Simulation summary

Within r2SCAN+rVV10, PbZrF6 (space group Cmme) is found to have a magnetic moment per formula unit of 0.00 μB.

W2XeS4 (space group P-6m2, No. 187) was studied in r2SCAN+rVV10, where its magnetic moment per formula unit equals 0.00 μB.

CdZn3Se4 (space group P-43m, No. 215) was studied in r2SCAN+rVV10, where its magnetic moment per formula unit equals 0.00 μB.

Hg4Te2SeS (space group I-42m, No. 121) was studied in r2SCAN+rVV10, where its magnetic moment per formula unit equals 0.00 μB.